Simulation summary

According to HSE06+SOC, holes in Ta2O5 (Pmma) has a maximum power factor divided by relaxation time at 300 K of 6.3 ×10¹⁰ W/(m K² s), a maximum power factor divided by relaxation time at 600 K of 18 ×10¹⁰ W/(m K² s) and a maximum power factor divided by relaxation time at 900 K of 33 ×10¹⁰ W/(m K² s).